With r²SCAN, we obtain for the LaPt5/CdTe(001) metal-semiconductor junction an interface energy of 0.23 J/m². With r2SCAN + SOC, we obtain for LiAcOS (P4/nmm) a r2SCAN gap with the coupling of 3.63 eV. Calculations on LaBe3P3 (Pnma) with r²SCAN yield a field gradient Vzz (La) of 4.42 ×10²¹ V/m², a field gradient's asymmetry (La) of 0.06, a quadrupole coupling size (La) of 22.0 MHz and a highest NQR line (La) of 4.72 MHz. With AM05, we obtain for Cs3MoO3F3 (R3) (remark: doubtful: it includes the strain energy of another functional's geometry) an energy of formation of -2.65 eV/atom.